Computed values

compound, symmetry, method, result
orthorhombic Ni2Fe, Cmmm, r²SCAN, unit cell volume 131.2 Å³; number of formula units Z 4; volume per atom 10.93 Å³
rhombohedral SnGe2Pb2, R3m, PET-OMAD-S (machine-learned potential), unit cell volume (hexagonal axes) 965.0 Å³; number of formula units Z 6
tetragonal Ca6PBiCl6, P4/mmm, PET-OMAD-S (machine-learned potential), unit cell volume 387.0 Å³; number of formula units Z 1
skutterudite iridium triantimonide, -, revPBE, unit cell volume 840.0 Å³; number of atoms in the cell 32
orthorhombic Ru2UY2, Pbam, r²SCAN, unit cell volume 227.6 Å³; number of formula units Z 2; volume per atom 22.76 Å³
hexagonal Fe3Mn, P-6m2, r²SCAN, unit cell volume 40.36 Å³; number of formula units Z 1
tetragonal Ca6La3SrBa2, I4mm, HISS, unit cell volume 1150 Å³; number of formula units Z 2
orthorhombic Zr3LaN4, Cmmm, GGA-PBEsol, unit cell volume 209.1 Å³; number of atoms in the cell 16
monoclinic Rb4TeSSe4, Cm, r²SCAN, unit cell volume 702.1 Å³; number of atoms in the cell 20
tetragonal AlTlHfAs2, P-4m2, GGA-PBEsol, unit cell volume 130.2 Å³; number of atoms in the cell 5
trigonal Al3Pt2, P-3m1, MACE-MPA-0 (machine-learned potential), unit cell volume 80.80 Å³; number of formula units Z 1; volume per atom 16.16 Å³
trigonal cadmium sulphide, P3_121, rMS-RPBEl, unit cell volume (6 atoms) 138.7 Å³; volume per atom 23.12 Å³
triclinic C10H4O2S4, P-1, HSE06+D3, unit cell volume 535.7 Å³; number of formula units Z 2
cubic antimony, Pm-3m, r²SCAN, unit cell volume 29.45 Å³; number of atoms in the cell 1; volume per atom 29.45 Å³
orthorhombic Pt2Nb, Immm, GGA-PBEsol, unit cell volume (Z = 2) 93.25 Å³
hexagonal Co5Ge, P-62m, r²SCAN, unit cell volume 66.78 Å³; number of atoms in the cell 6
orthorhombic Al2ZnNi5, Cmmm, PET-OMat-S (machine-learned potential), unit cell volume (Z = 2) 185.5 Å³
orthorhombic SnPdSb2, Cmmm, PET-OMat-S (machine-learned potential), unit cell volume (Z = 2) 202.0 Å³
La5Si3P, P63/mcm, r²SCAN, unit cell volume (Z = 2) 521.5 Å³; volume per atom 28.97 Å³
tetragonal La5Si3, I4/mcm, r²SCAN, unit cell volume (Z = 4) 906.2 Å³
rock-salt NbC, Fm-3m, GGA-PBEsol, unit cell volume 88.86 Å³; number of formula units Z 4
tetragonal Ge2C3, I-4m2, MACE-MPA-0 (machine-learned potential), unit cell volume 218.6 Å³; number of formula units Z 4
orthorhombic CoZr3Ge2, Pnma, GGA-PBEsol, unit cell volume 428.1 Å³; number of atoms in the cell 24; volume per atom 17.84 Å³
BaGa2HfO6, R-3, LC-ωPBE, "unit cell volume (hexagonal axes, Z = 3) 445.7 Å³"
B3AlN2P2, P3m1, GFN1-xTB (tight binding), unit cell volume 84.28 Å³; number of formula units Z 1
Ca2CoRu3Si4, P-4m2, r²SCAN, unit cell volume (Z = 1) 164.1 Å³
marcasite-type RuSb2, Pnnm, rVV10, unit cell volume 135.8 Å³; number of atoms in the cell 6
orthorhombic Zr3HfC2N2, Cmmm, optB88-vdW, unit cell volume 198.4 Å³; number of formula units Z 2; volume per atom 12.40 Å³
Heusler Co2TiSn, Fm-3m, vdW-DF3-opt2, unit cell volume (Z = 4) 220.3 Å³
orthorhombic Ba5Sb2O2, Pbam, r²SCAN, unit cell volume 601.7 Å³; number of formula units Z 2
rock-salt tin arsenide, -, MACE-MPA-0 (machine-learned potential), unit cell volume (Z = 4) 191.2 Å³
hexagonal Au3Cr, P6_3/mmc, r²SCAN, unit cell volume (Z = 2) 136.6 Å³